## L12 Fe<sub>3</sub>Ga
HSE results
computed bandgap: 0.00 eV

## SrSb2Sc2O7 (R32)
DD-r2SCANH results
computed bandgap: 5.66 eV

## Co<sub>11</sub>PbSi<sub>4</sub> (Pm-3m, no. 221)
LDA results
computed bandgap: 0.00 eV

## Mn3Sc4In6Al11O36 (P321)
r²SCAN results
computed bandgap: 0.99 eV

## Ag<sub>3</sub>Te<sub>2</sub>Se (Immm, no. 71)
r²SCAN results
computed bandgap: 0.00 eV

## Ir<sub>3</sub>Zn<sub>2</sub>(10-11) surface (R-3m, no. 166), 7.1 Å thin film
GGA-PBEsol results
computed bandgap: 0.00 eV

## AgPdO<sub>2</sub> (Pmmm, no. 47)
HSE results
computed bandgap: 0.00 eV

## Rb<sub>2</sub>MgAt<sub>4</sub> (I4/mmm, no. 139)
r2SCAN+rVV10 results
computed bandgap: 2.37 eV

## Al2GeO5 (Cc)
HSE results
computed bandgap: 6.13 eV

## RaLa<sub>2</sub>PtO<sub>5</sub> (P4/mbm, no. 127)
HSE results
computed bandgap: 3.73 eV

## Ti3PtC (R-3c)
r²SCAN results
computed bandgap: 0.00 eV

## SrMg(TeO<sub>3</sub>)<sub>2</sub> (P2<sub>1</sub>/c, no. 14)
DD-RSH-CAM with spin-orbit coupling results
computed bandgap: 4.69 eV